Within r²SCAN, orthorhombic Y2Cu5Bi (space group Amm2) is found to have a D_calc of 7.57 g/cc, a formation energy with respect to competing phases of 205 meV per atom, a cohesive energy per atom of 3.97 eV per atom and a DOS(EF) of 0.37 per eV per atom.
RbTlCeF6 (space group P42nm) was studied in r²SCAN, where its average Rb Bader charge equals 0.92 e, its average Tl Bader charge equals 0.91 e, its average Ce Bader charge equals 2.62 e and its average F Bader charge equals -0.74 e.
YSBr (space group Pmmn) was studied in r²SCAN+rVV10, where its average Bader volume of Y equals 14.6 Å3, its average Bader volume of S equals 32.4 Å3 and its average Bader volume of Br equals 39.9 Å3.
Nb2CAs MAX phase was studied in r²SCAN, where its imaginary part of the interband dielectric function at 0.5 eV equals 17, its imaginary part of the interband dielectric function at 0.75 eV equals 26, its imaginary part of the interband dielectric function at 1 eV equals 40, its imaginary part of the interband dielectric function at 1.25 eV equals 37, its imaginary part of the interband dielectric function at 1.5 eV equals 29 and its imaginary part of the interband dielectric function at 2 eV equals 21.
Within r²SCAN+rVV10, monoclinic Na2PbPuCl8 (space group P2/m) is found to have an electron band mass of 42.00 m0.
The V_Pb defect in tetragonal red lead (Pb3O4) (space group P4_2/mbc) (8h position, fractional coordinates 0.15, 0.16, 0, at the chemical potentials of the compound's decomposition products) was studied in r²SCAN with HSE06 band edges, where its midgap formation energy equals 2.78 eV.
Within BEEF-vdW, monoclinic Bi4P4Te3S (space group Pm) is found to have a N(E) within ~0.4 eV of EF of 0.173 states/eV per atom.
Within GGA-PBEsol, the As_Fe⁰ defect in filled skutterudite PrFe4As12 (34-atom host supercell) is found to have a mean outward NN displacement Δr around the defect of 0.219 Å and a max. displacement of host atoms of 0.227 Å.
Within r²SCAN, orthorhombic calcium gallate (CaGa2O4) (space group Pna2_1) is found to have a maximum polar-mode LO frequency ωLO of 792 cm⁻¹.
Within r²SCAN+rVV10 shifted to the HSE06 gap, monoclinic Ba2AsN2 (space group C2/m) is found to have a principal index of refraction at λ = 589 nm with vibration direction 5° from c of 2.05, a refractive index at 589 nm for light polarized almost perpendicular to the bc plane of 3.41 and a b-axis refractive index at 589 nm of 3.50.
Within r²SCAN, Ag2TaNb5O16 (space group P1) is found to have a D_calc of 6.160 g/cc, a mean distance to the closest neighbouring atom of 1.915 Å, a cell length a of 5.187 Å, a cell length b of 7.663 Å, a unit-cell parameter c of 7.740 Å and an average distance from the Ag site to its 6 nearest neighbors of 2.447 Å.
tetragonal La2Pt4SnSb3 (space group P-4m2) was studied in r²SCAN, where its electric field gradient Vzz at La equals -2.12 ×10²¹ V/m², its EFG asymmetry (La) equals 0.88, its La quadrupolar coupling magnitude equals 10.5 MHz, its highest-frequency La NQR line equals 2.07 MHz, its electric field gradient Vzz at Sn equals -13.8 ×10²¹ V/m² and its EFG asymmetry (Sn) equals 0.00.
The C_O–V_O complex in alpha-quartz silica was studied in HSE (remark: the host may rearrange around C_O–v_O(+4); C_O–v_O(+4) may not be converged), where its binding energy ((C_O-V_O)⁺⁴ from C_O⁺² + V_O⁺², energy released on pairing) equals -2.19 eV.
the Pb2ZrTiO6(100) [perovskite (110)]/Si(100) heterointerface was studied in r²SCAN+rVV10 with HSE06 band edges, where its VBO (Pb2ZrTiO6 relative to Si) equals -2.21 eV.
LaPd3(100)/AlP(110) was studied in r²SCAN+rVV10 with HSE06 band edges (remark: this method failed a lab check: a barrier's change between two metals on one substrate), where its electron Schottky barrier equals 0.87 eV and its hole Schottky barrier equals 1.40 eV.
rhombohedral silver nitrate (AgNO3) (space group R3c) was studied in r²SCAN (remark: signs depend on the cell's orientation), where its electro-optic tensor element r13 equals 8.17 pm/V, its electro-optic tensor element r33 equals 3.08 pm/V, its electro-optic tensor element r51 equals -2.76 pm/V and its electro-optic tensor element r22 equals 2.19 pm/V.